{"formula": "Fm-3m Pd(111) on Cmc21 MoP2(010)", "xc": "r2SCAN+rVV10", "work of separation [J/m²]": 3.07, "shortest distance across [Å]": 2.17, "contact potential [eV]": 0.471}
{"formula": "cubic LaPd3(110)/tetragonal La2O2Te(103)", "xc": "r2SCAN+rVV10", "remark": "this method failed a lab check: work of separation", "work of separation [J/m²]": 1.63}
{"formula": "P-3m1 Ta2C(01-11) on Pm-3m Mg3NF3(100)", "xc": "r2SCAN+rVV10", "remark": "this method failed a lab check: work of separation", "work of separation [J/m²]": 1.44}
{"formula": "tetragonal MoO2(101)/hexagonal InN(10-10)", "xc": "r2SCAN+rVV10", "remark": "this method failed a lab check: work of separation", "work of separation [J/m²]": 1.64}
{"formula": "rhombohedral Bi2Se3(0001)/cubic SrCl2(111)", "xc": "r2SCAN+rVV10", "work of separation [J/m²]": 0.163, "shortest distance across [Å]": 3.42, "interface dipole [eV]": 0.0815}
{"formula": "tetragonal CdSiAs2(110)/cubic CdTe(110)", "xc": "r2SCAN+rVV10", "work of separation [J/m²]": 0.46, "shortest distance across [Å]": 2.57, "interface dipole [eV]": 0.09}
{"formula": "orthorhombic GeS(100)/trigonal HfSe2(0001)", "xc": "r2SCAN+rVV10", "work of separation [J/m²]": 0.31, "shortest distance across [Å]": 3.30, "interface dipole [eV]": -0.09}
{"formula": "zircon-type TbAsO4(100)/trigonal SrMg2N2(0001)", "xc": "r2SCAN+rVV10", "work of separation [J/m²]": 0.916, "shortest distance across [Å]": 1.90, "interface dipole [eV]": 1.77}
{"formula": "hexagonal SrPd5(11-21)/4H SiC(10-10)", "xc": "r2SCAN+rVV10", "remark": "this method failed a lab check: work of separation", "work of separation [J/m²]": 3.01}
{"formula": "body-centered cubic Mo(100)/monoclinic NbTe2(20-1)", "xc": "r2SCAN+rVV10", "work of separation [J/m²]": 2.29, "shortest distance across [Å]": 2.69, "contact potential [eV]": -1.05}
{"formula": "cubic MnO(100)/cubic CaS(100)", "xc": "r2SCAN+rVV10", "work of separation [J/m²]": 0.79, "shortest distance across [Å]": 2.47, "interface dipole [eV]": -0.06}
{"formula": "orthorhombic AlInN2(110) [wurtzite (10-10)]/orthorhombic BaPdS2(010), fit 2", "xc": "r2SCAN+rVV10", "work of separation [J/m²]": 1.60, "shortest distance across [Å]": 2.52, "interface dipole [eV]": 1.83}
{"formula": "cubic NaCl(100)/GaSe(0001) (P6_3/mmc)", "xc": "r2SCAN+rVV10", "work of separation [J/m²]": 0.186, "shortest distance across [Å]": 3.49, "interface dipole [eV]": -0.0519}
{"formula": "orthorhombic VB(111)/fcc Cu(100), fit 2", "xc": "r2SCAN+rVV10", "work of separation [J/m²]": 3.78, "shortest distance across [Å]": 1.99, "contact potential [eV]": 0.0452}
{"formula": "tetragonal ZrH2(101)/cubic InAs(110), fit 2", "xc": "r2SCAN+rVV10", "remark": "this method failed a lab check: work of separation", "work of separation [J/m²]": 1.25}
{"formula": "rhombohedral Al2O3(11-23)/rhombohedral RbDyO2(10-14)", "xc": "r2SCAN+rVV10", "work of separation [J/m²]": 1.93, "shortest distance across [Å]": 1.75, "interface dipole [eV]": 2.11}
{"formula": "cubic KMgF3(100)/orthorhombic ZnCl2(010)", "xc": "r2SCAN+rVV10", "work of separation [J/m²]": 0.413, "shortest distance across [Å]": 1.96, "interface dipole [eV]": -1.47}
{"formula": "I4/mmm CaO2(001) on I-42m Zr3GeO8(001)", "xc": "r2SCAN+rVV10", "work of separation [J/m²]": 0.657, "shortest distance across [Å]": 2.17, "interface dipole [eV]": -0.656}
{"formula": "cubic LuS(100)/cubic CaS(100)", "xc": "r2SCAN+rVV10", "remark": "this method failed a lab check: work of separation", "work of separation [J/m²]": 0.49}
{"formula": "orthorhombic CrB(010)/monoclinic Ta2O5(100)", "xc": "r2SCAN+rVV10", "remark": "this method failed a lab check: work of separation", "work of separation [J/m²]": 2.92}
{"formula": "NaCl-type InTe(110)/rhombohedral LaAlO3(10-14)", "xc": "r2SCAN+rVV10", "remark": "this method failed a lab check: work of separation", "work of separation [J/m²]": 0.57}
{"formula": "hexagonal AuSn(10-10)/trigonal MgBe2N2(10-11)", "xc": "r2SCAN+rVV10", "remark": "this method failed a lab check: work of separation", "work of separation [J/m²]": 0.53}
{"formula": "tetragonal Co2B(110)/orthorhombic TiSi(001)", "xc": "r2SCAN+rVV10", "work of separation [J/m²]": 3.96, "shortest distance across [Å]": 2.22, "contact potential [eV]": 0.71}
{"formula": "cubic LaAlO3(110)/rhombohedral BiFeO3(11-20)", "xc": "r2SCAN+rVV10", "work of separation [J/m²]": 3.01, "shortest distance across [Å]": 1.87, "interface dipole [eV]": -0.675}
{"formula": "cubic PbS(100)/zircon-type NbBO4(110)", "xc": "r2SCAN+rVV10", "work of separation [J/m²]": 0.303, "shortest distance across [Å]": 2.84, "interface dipole [eV]": -1.17}
{"formula": "Ia-3 Ho2O3(110) on F-43m InP(110)", "xc": "r2SCAN+rVV10", "work of separation [J/m²]": 0.759, "shortest distance across [Å]": 2.16, "interface dipole [eV]": -1.71}
{"formula": "monoclinic Ni3Sn4(001)/TiSi2(001) (Fddd)", "xc": "r2SCAN+rVV10", "work of separation [J/m²]": 2.57, "shortest distance across [Å]": 2.30, "contact potential [eV]": 0.72}
{"formula": "hexagonal Nb2AlC(10-10)/tetragonal NbRu(101)", "xc": "r2SCAN+rVV10", "work of separation [J/m²]": 3.33, "shortest distance across [Å]": 2.24, "contact potential [eV]": -0.314}
{"formula": "NaCl-type PaN(100)/cubic Ba3SnO(100)", "xc": "r2SCAN+rVV10", "work of separation [J/m²]": 1.27, "shortest distance across [Å]": 2.99, "contact potential [eV]": -0.232}
{"formula": "R-3m Bi2Te3(0001) on Pnma MgB4(100)", "xc": "r2SCAN+rVV10", "work of separation [J/m²]": 0.405, "shortest distance across [Å]": 2.90}
{"formula": "hexagonal C(0001)/rhombohedral In5Cl9(11-20)", "xc": "r2SCAN+rVV10", "remark": "this method failed a lab check: work of separation", "work of separation [J/m²]": 0.246}
{"formula": "Fm-3m Ag(100) on I-42d AgInSe2(110)", "xc": "r2SCAN+rVV10", "remark": "this method failed a lab check: work of separation", "work of separation [J/m²]": 1.01}